Simulation summary

[PET-OMAD-S (machine-learned potential)] GaIn3Sb4 [P-43m]: cell volume V (8 atoms) = 263.9 Å³
[r2SCAN+rVV10] AlKHF3 [Cmmm]: cell volume V = 294.7 Å³, number of atoms in the cell = 24
[rVV10] W3NbSe8 [P-6m2]: cell volume V = 260.8 Å³, number of atoms in the cell = 12, volume per atom = 21.73 Å³
[PBE] paraelectric lithium niobate: cell volume V (hexagonal axes) = 325.6 Å³, number of formula units Z = 6
[PBEsol] LuIrBe [P63/mmc]: cell volume V (Z = 4) = 194.6 Å³
[LDA] GaCu2BSe4 [I-4]: cell volume V (16 atoms) = 298.1 Å³
[r2SCAN+U] Fe3Rb4F12 [C2/m]: cell volume V (38 atoms) = 572.3 Å³
[r2SCAN+rVV10] baddeleyite-type niobium oxynitride: cell volume V = 127.8 Å³, number of atoms in the cell = 12
[PBEsol] tellurium dioxide [Fdd2] (remark: doubtful: it relaxed to a cell whose proportions differ from the given one's by over 8%): cell volume V = 369.7 Å³, number of atoms in the cell = 24
[r2SCAN] AlTlK2S4 [I-4]: cell volume V = 439.5 Å³, number of formula units Z = 2, volume per atom = 27.47 Å³
[r2SCAN+U] Co2Rb3F9 [C2]: cell volume V (Z = 2) = 440.4 Å³, volume per atom = 15.73 Å³
[r2SCAN] PbAl2TiO6 [I-42m]: cell volume V = 201.8 Å³, number of formula units Z = 2
[PBEsol] CoCrLaSi2 [P4/nmm]: cell volume V (Z = 2) = 163.3 Å³
[vdW-DF3-opt2] YOBr [P4/nmm]: cell volume V (Z = 2) = 119.2 Å³
[HSE06] silver gallium sulfide [P3m1]: cell volume V = 75.91 Å³, number of atoms in the cell = 4
[PET-OMAD-S+D3(BJ) (machine-learned potential)] Ge5SiN8 [R-3m]: cell volume V (hexagonal axes, 42 atoms) = 398.2 Å³